First-principles data

Crystal  Symmetry  Theory  Remark  Result
CoAlSb  F-43m  DFT-PBEsol  -  cell volume 197.2 Å³; number of formula units Z 4; volume per atom 16.43 Å³
iridium oxide  Pa-3  mBEEF  -  unit cell volume 115.5 Å³; number of formula units Z 4
BaAgSbSe3  C2/c  r²SCAN+rVV10  -  unit cell volume (Z = 8) 1403 Å³
Sb3GaS4Te2  Cm  SOGGA  -  unit cell volume 603.0 Å³; number of formula units Z 2
Ca2AlSi3  Imm2  DFT-PBEsol  -  unit cell volume (Z = 2) 246.6 Å³
Cu12Sb4S13 tetrahedrite  -  AM05  -  unit cell volume (Z = 2) 1062 Å³
HgSi2O4  P3m1  DFT-HSE06  -  conventional cell volume 329.0 Å³; number of atoms in the cell 14
NaAgIn2S2Te2  C2  DFT-PBEsol  -  conventional cell volume (16 atoms) 463.8 Å³
GaAl3O6  I4_1/amd  r²SCAN+rVV10  -  conventional cell volume (80 atoms) 740.0 Å³
Zr3SiO  Cmcm  DFT-PBEsol  -  cell volume (Z = 4) 321.4 Å³
CuTlSe2  I-42d  DFT-PBEsol  -  unit cell volume (Z = 4) 401.8 Å³
gadolinium orthogallate  C2/m  SevenNet-0 (machine-learned potential)  -  unit cell volume (Z = 4) 282.2 Å³
Ni4Sb3Se5  R3  r²SCAN+rVV10  -  conventional cell volume (hexagonal axes) 654.5 Å³; number of formula units Z 3; volume per atom 18.18 Å³
YBiO2I2  P4mm  rVV10  -  unit cell volume 148.6 Å³; number of formula units Z 1; volume per atom 24.76 Å³
lanthanum monosilicide  Cmcm  DFT-r2SCAN  -  unit cell volume (8 atoms) 207.1 Å³
Cd2ZnSSe2  P3m1  DFT-PBEsol  -  cell volume 149.8 Å³; number of atoms in the cell 6
RhAu4  I4/m  DFT-r2SCAN  -  cell volume V 167.3 Å³; number of formula units Z 2
V4N  Pm-3m  DFT-r2SCAN  -  unit cell volume 59.72 Å³; number of formula units Z 1
ThAu2  P6/mmm  r²SCAN+rVV10  -  unit cell volume (Z = 1) 67.01 Å³
TaNbP2  Cm  PET-MAD-S 1.6 (machine-learned potential)  -  unit-cell volume 253.6 Å³; number of atoms in the cell 16
Ir6NiGa5  Immm  DFT-PBEsol  -  cell volume V (24 atoms) 323.3 Å³; volume per atom 13.47 Å³
rhombohedral tungsten disulfide  -  GFN1-xTB (tight binding)  doubtful: it relaxed to a cell whose proportions differ from the given one's by over 8%  cell volume (hexagonal axes, Z = 3) 152.5 Å³
PbSnO3  P4mm  AM05  -  cell volume V 69.17 Å³; number of formula units Z 1
CrMo3N2  C2/m  DFT-PBE  -  volume of the conventional unit cell 279.9 Å³; number of atoms in the cell 24; volume per atom 11.66 Å³
B1 silver chloride  -  DFT-PBEsol  -  cell volume (8 atoms) 161.7 Å³; volume per atom 20.21 Å³
Cd3SSeTe  Imm2  MACE-MPA-0 (machine-learned potential)  -  unit cell volume (Z = 2) 369.7 Å³; volume per atom 30.81 Å³
Zr4GaO2S  P-6m2  revTPSS  -  volume of the conventional unit cell 120.9 Å³; number of formula units Z 1
Ca3Zn4  Immm  DFT-r2SCAN  -  unit cell volume 339.8 Å³; number of atoms in the cell 14
MnNiGa  P4/nmm  DFT-r2SCAN  -  cell volume (Z = 2) 83.52 Å³
CdFeCoO4  Imma  PBE+U  -  cell volume V (28 atoms) 322.8 Å³
Be4OF6  R3  DFT-PBE  -  volume of the conventional unit cell (hexagonal axes, Z = 3) 318.4 Å³; volume per atom 9.650 Å³
Al4N3P  Cm  DFT-HSE06  -  cell volume 200.7 Å³; number of atoms in the cell 16